DFT results

When 3C-silicon carbide (-1% uniaxial strain along [001]) is calculated with mBJ, the electron band mass is 0.33 m_e. In the lab, unstrained SiC (3C, F-43m) shows an electron mass of 0.32 m_e (conductivity).